{"compound": "1T-platinum diselenide (PtSe2)", "method": "r2SCAN+rVV10", "CV,m at 50 K [J/(mol K)]": 19.5, "CV,m at 100 K [J/(mol K)]": 47.1, "CV,m at 200 K [J/(mol K)]": 65.7, "CV,m at 298 K [J/(mol K)]": 70.5, "CV,m at 600 K [J/(mol K)]": 73.8, "CV,m at 1000 K [J/(mol K)]": 74.4}
{"compound": "B11 TiAg", "space_group": "P4/nmm, tetragonal", "method": "r2SCAN", "CV,m at 50 K [J/(mol K)]": 15.2, "CV,m at 100 K [J/(mol K)]": 31.8, "CV,m at 200 K [J/(mol K)]": 43.6, "CV,m at 298 K [J/(mol K)]": 46.8, "CV,m at 600 K [J/(mol K)]": 49.2, "CV,m at 1000 K [J/(mol K)]": 49.6}
{"compound": "Na3GeTe3", "space_group": "P21/c, monoclinic", "method": "r2SCAN+rVV10", "CV,m at 50 K [J/(mol K)]": 88.9, "CV,m at 100 K [J/(mol K)]": 137.2, "CV,m at 200 K [J/(mol K)]": 163.1, "CV,m at 298 K [J/(mol K)]": 169.4, "CV,m at 600 K [J/(mol K)]": 172.9, "CV,m at 1000 K [J/(mol K)]": 174.3}
{"compound": "C4H11GaN2S2", "space_group": "P21/c, monoclinic", "method": "r2SCAN+rVV10", "CV,m at 50 K [J/(mol K)]": 46, "CV,m at 100 K [J/(mol K)]": 86, "CV,m at 200 K [J/(mol K)]": 136, "CV,m at 298 K [J/(mol K)]": 178, "CV,m at 600 K [J/(mol K)]": 290, "CV,m at 1000 K [J/(mol K)]": 374}
{"compound": "LaNi2P2", "space_group": "I4/mmm, tetragonal", "method": "r2SCAN", "CV,m at 50 K [J/(mol K)]": 33.0, "CV,m at 100 K [J/(mol K)]": 71.0, "CV,m at 200 K [J/(mol K)]": 104.0, "CV,m at 298 K [J/(mol K)]": 114.5, "CV,m at 600 K [J/(mol K)]": 122.0, "CV,m at 1000 K [J/(mol K)]": 123.5}
{"compound": "LaPtGe", "space_group": "I41md, tetragonal", "method": "r2SCAN", "CV,m at 50 K [J/(mol K)]": 38.1, "CV,m at 100 K [J/(mol K)]": 59.1, "CV,m at 200 K [J/(mol K)]": 69.9, "CV,m at 298 K [J/(mol K)]": 72.6, "CV,m at 600 K [J/(mol K)]": 74.4, "CV,m at 1000 K [J/(mol K)]": 74.7}
{"compound": "V3Zn2N", "space_group": "P4132, cubic", "method": "r2SCAN", "CV,m at 50 K [J/(mol K)]": 13.2, "CV,m at 100 K [J/(mol K)]": 56.4, "CV,m at 200 K [J/(mol K)]": 105.6, "CV,m at 298 K [J/(mol K)]": 125.4, "CV,m at 600 K [J/(mol K)]": 142.8, "CV,m at 1000 K [J/(mol K)]": 147.0}
{"compound": "Ca7H12Cl2", "space_group": "P-6", "method": "r2SCAN", "CV,m at 50 K [J/(mol K)]": 46, "CV,m at 100 K [J/(mol K)]": 136, "CV,m at 200 K [J/(mol K)]": 220, "CV,m at 298 K [J/(mol K)]": 292, "CV,m at 600 K [J/(mol K)]": 426, "CV,m at 1000 K [J/(mol K)]": 483}